Calculated properties

Compound	Symmetry	Case	Theory	RPA adsorption energy of N [eV]
orthorhombic P1 Re2	Pnma	(001) surface, sites: 1	RPA, on RPBE's structures	-1.27